First-principles data

compound  space group  method  result
ScGeS<sub>3</sub>  R-3  DFT-r2SCAN  volume of the conventional unit cell (hexagonal axes) 679.8 Å³; number of atoms in the cell 30
SiPdGe  P4/nmm  PET-OMAD-S (machine-learned potential)  unit cell volume 95.40 Å³; number of atoms in the cell 6; volume per atom 15.90 Å³
Ba2Hg3  Immm  r2SCAN+rVV10  cell volume V (10 atoms) 332.1 Å³
BaCa<sub>2</sub>Pb  Cmcm  AM05  cell volume V 629.4 Å³; number of atoms in the cell 16; volume per atom 39.34 Å³
S  I4/mmm  r2SCAN+D4  cell volume (4 atoms) 89.26 Å³; volume per atom 22.32 Å³
B<sub>2</sub>AlSb<sub>3</sub>  P3m1  DFT (LDA)  volume of the conventional unit cell (Z = 2) 250.3 Å³
MnRuO3(SO4)  P-1  r2SCAN+U+rVV10  unit-cell volume 216.8 Å³; number of atoms in the cell 20
InAl<sub>3</sub>AsBi<sub>3</sub>  Amm2  PET-MAD-S 1.6 (machine-learned potential)  volume of the unit cell (16 atoms) 500.0 Å³
Ta2RhCo  Pmmm  DFT-r2SCAN  volume of the conventional unit cell (Z = 1) 59.09 Å³
TaRuCoCu  Pmmm  DFT-PBEsol  unit cell volume 51.70 Å³; number of atoms in the cell 4
CoPdNi  Imm2  DFT-PBEsol  conventional cell volume 71.47 Å³; number of atoms in the cell 6
In2BiSb3  P-6m2  r2SCAN+rVV10  unit cell volume (Z = 1) 170.1 Å³; volume per atom 28.34 Å³
InGaSe2  P-3m1  PBE+D3(BJ)  conventional cell volume 430.9 Å³; number of formula units Z 4; volume per atom 26.93 Å³
ScAl<sub>2</sub>B<sub>6</sub>  P6/mmm  MACE-MPA-0 (machine-learned potential)  conventional cell volume 78.90 Å³; number of formula units Z 1; volume per atom 8.767 Å³
GaAl<sub>2</sub>  C2/m  SevenNet-l3i5 (machine-learned potential)  unit cell volume (12 atoms) 206.5 Å³; volume per atom 17.21 Å³
NiCuAl<sub>2</sub>  P4/mmm  PET-OMat-S (machine-learned potential)  unit-cell volume 50.31 Å³; number of formula units Z 1; volume per atom 12.58 Å³
TlPS3  Immm  rSCAN  cell volume 507.2 Å³; number of formula units Z 4; volume per atom 25.36 Å³
CoNiCdGe  P4mm  DFT-PBEsol  volume of the unit cell (Z = 1) 52.75 Å³; volume per atom 13.19 Å³
CuMn<sub>2</sub>F<sub>6</sub>  P4<sub>2</sub>/mnm  r2SCAN+U  cell volume (Z = 2) 228.1 Å³; volume per atom 12.67 Å³
NiAgZn<sub>5</sub>  P4/mmm  MACE-MPA-0 (machine-learned potential)  conventional cell volume (7 atoms) 107.6 Å³
Mo4VN4  I4/m  r2SCAN+SOC  unit cell volume 186.7 Å³; number of atoms in the cell 18
Li2BaBiP  I4mm  MS-PBEl  unit-cell volume (10 atoms) 245.8 Å³
CdAgZn  P-6m2  AM05  unit cell volume (Z = 1) 51.06 Å³
GeBi4Te7  P-3m1  vdW-DF-cx  cell volume V (Z = 1) 399.6 Å³
CoB  Cmcm  PET-OMAD-S (machine-learned potential)  volume of the unit cell 60.42 Å³; number of atoms in the cell 8
MgNiGe  Pnma  DFT-r2SCAN  conventional cell volume (12 atoms) 179.2 Å³
CoNiSi<sub>4</sub>  R-3m  PET-MAD-S 1.6 (machine-learned potential)  unit-cell volume (hexagonal axes, Z = 6) 455.3 Å³
Zr<sub>4</sub>ZnGa<sub>10</sub>Al  Pmm2  r2SCAN+rVV10  unit cell volume 268.8 Å³; number of formula units Z 1; volume per atom 16.80 Å³
RePd<sub>5</sub>Ge  P4/mmm  PET-OMat-S (machine-learned potential)  conventional cell volume (7 atoms) 110.4 Å³
Ni5Al2  R-3m  SevenNet-0 (machine-learned potential)  volume of the conventional unit cell (hexagonal axes, Z = 3) 240.9 Å³
ulexite (NaCaB<sub>5</sub>O<sub>6</sub>(OH)<sub>6</sub>·5H<sub>2</sub>O)  -  MS2  volume of the conventional unit cell 684.0 Å³; number of formula units Z 2; volume per atom 8.550 Å³
D019 Co<sub>3</sub>Pt  -  DFT-r2SCAN  cell volume V (8 atoms) 96.00 Å³; volume per atom 12.00 Å³